DFT results

beta-Nb2N (P-31m)
functional: PBEsol+DMFT
γel: 2.940 mJ/(mol K²)

CuAu-type IrNb, uniaxially strained by -0.5% along [100]
functional: PBEsol+DMFT
γel: 4.048 mJ/(mol K²)

Ni4Pd, slab cut parallel to the (100) plane, parent-cubic {211} orientation, thickness of about 7 Å, with replacement of the outermost nickel by platinum
functional: PBEsol+DMFT
γel: 84.85 mJ/(mol K²)

V2Se3 (C2/m)
functional: PBEsol+DMFT
γel: 5.090 mJ/(mol K²)

CoPdNi (C2/m)
functional: PBEsol+DMFT
γel: 87.78 mJ/(mol K²)

CoZnTi4N2 (Amm2), biaxially strained by -2.4% in the (010) plane
functional: PBEsol+DMFT
γel: 15.552 mJ/(mol K²)

MgTi4InN2 (P-6m2)
functional: PBEsol+DMFT
γel: 14.768 mJ/(mol K²)

LaCoP (I41md), +0.8% biaxial strain in the (001) plane
functional: PBEsol+DMFT
γel: 12.132 mJ/(mol K²)

Bi8AuZnRh2 (I4/mmm)
functional: PBEsol+DMFT
γel: 12.82 mJ/(mol K²)

zinc-blende CoN
functional: PBEsol+DMFT
γel: 5.170 mJ/(mol K²)

ZnAgRuV (F-43m)
functional: PBEsol+DMFT
γel: 22.908 mJ/(mol K²)

Ni3Te4 (C2/m), at 4.5 GPa
functional: PBEsol+DMFT
γel: 10.052 mJ/(mol K²)